Within r2SCAN meta-GGA, LaPt2Cu (R-3m) is found to have an energy above hull of 101 meV/atom, a cohesive energy of 5.59 eV/atom, a states at Fermi level of 0.43 per eV per atom, an unenhanced Sommerfeld coefficient of 4.04 mJ/(mol K²), a density of 12.17 g/cm³ and a formation energy with spin-orbit coupling of -0.764 eV/atom.